DFT results

* monoclinic Hf2TiPd4As4 (space group Pm, No. 6): DFT-r2SCAN energy above hull 14 meV/atom, cohesive energy 4.93 eV/atom, states at Fermi level 0.13 per eV per atom, unenhanced Sommerfeld coefficient 3.3 mJ/(mol K²), density 9.72 g/cm³, formation energy with spin-orbit coupling -0.806 eV/atom
* cubic Ba2ScSbO6 (space group Fm-3m, No. 225): DFT-r2SCAN isochoric heat capacity (50 K) 35 J/(mol K), isochoric heat capacity (100 K) 93 J/(mol K), isochoric heat capacity (200 K) 167 J/(mol K), isochoric heat capacity (298 K) 202 J/(mol K), isochoric heat capacity (600 K) 235 J/(mol K), isochoric heat capacity (1000 K) 244 J/(mol K)